At the DFT-PBEsol level, LiBi2SbO6 in R3, #146 shows a volume per atom of 13.2 Å^3/atom. According to PET-OMat-S (machine-learned potential), NbMoCN in P3m1 has a C44 of 189.7 GPa, a Voigt-Reuss-Hill Poisson ratio ν_VRH of 0.267, a longitudinal acoustic velocity (polycrystalline average) of 8.034 km s⁻¹, a polycrystalline transverse sound velocity of 4.531 km s⁻¹ and a Debye characteristic temperature from elastic data of 676.7 K. At the r²SCAN+rVV10 level, NaLiZnBr4 in Pna21, #33 shows a net spin moment of 0.00 μ_B/atom. According to r²SCAN+rVV10, Cs2CuHCl6 in C2/m, #12 has a mass density of 3.36 g/cm3, an energy above the convex hull of competing phases of 39 meV per atom and a cohesive energy (E_coh) of 2.94 eV atom⁻¹. According to DFT-r2SCAN, Y3GaN4 in P-4m2, #115 has a calculated minimum vertical band gap of 2.083 eV. At the DFT-HSE06 level, MgInGaS4 in R3m, #160 shows a calculated band gap of 2.04 eV. According to DFT-r2SCAN, Co2O(SO4) in C2/m, #12 has a mass density of 4.29 g/cm3, an energy above the convex hull of competing phases of 105 meV per atom and a cohesive energy (E_coh) of 4.60 eV atom⁻¹. At the isotropic Eliashberg theory in PBEsol level, PtGaGe in F-43m, #216 shows a superconducting critical temperature Tc from the isotropic Eliashberg equations of 1.4 K. At the DFT-PBEsol level, B2 cobalt monoaluminide in Pm-3m, #221 shows a volume per atom of 11.2 Å^3/atom. According to DFT-r2SCAN, Hf3Ti5Ga2Al2 in P-3m1, #164 has a mass density of 7.63 g/cm3, an energy above the convex hull of competing phases of 41 meV per atom, a cohesive energy (E_coh) of 5.01 eV atom⁻¹ and a DOS(EF) of 0.59 per eV per atom. At the a learned potential, at 300 K with vibrations, on a structure that the potential relaxed and DFT didn't level, LuIrC2 in Amm2 shows a V(300 K) from an ML potential including phonons of 12.81 Å^3/atom. According to DFT-r2SCAN, K2NiVF6 in Fm-3m, #225 has a largest local moment of 2.27 Bohr magnetons, a net magnetization of 0.43 T and a FM stabilisation energy against the most favourable competing order of 8 meV per magnetic atom.